When CdGaAsS [R3m] (wavelength: 530, thickness: 600, diameter: 10, bias: 0.5, gap: HSE06, bands: semilocal, electron mobility: 1200, hole mobility: 31) is calculated with a photodiode's simulation (drift-diffusion from r2SCAN+rVV10 and HSE06, with an input set by hand) (remark: with an input set by hand), the PD bandwidth is 68.29 GHz, the quantum efficiency at a wavelength of 530 nm is 99 %, the bandwidth-efficiency product (BEP) is 67.71 GHz and the saturation photocurrent per unit area is 7239.2 A/cm².